Calculated properties

According to r²SCAN, BaAu2Ga5 (C2/m) has a bulk modulus of 67 GPa.